Formula & Symmetry & Functional & Remark & Maximum zone-center phonon frequency (no LO-TO splitting) [cm^-1] \\
\hline
CdZn$_3$Hg$_2$S$_5$Se & Cm & PBEsol & without LO-TO splitting & 317 \\